Formula  Symmetry  Functional  Volume [Å³/atom]
CaHPd<sub>2</sub>  I4/mmm  r2SCAN  15.0